First-principles data

| crystal | symmetry | method | remark | mixing energy relative to InGa2P2Sb and InAl2P2Sb in the Cm structure [meV per atom] |
|---|---|---|---|---|
| In2AlGa3P4Sb2 | Cm | OFR2 | doubtful: it includes the strain energy of another functional's geometry | 11.58 |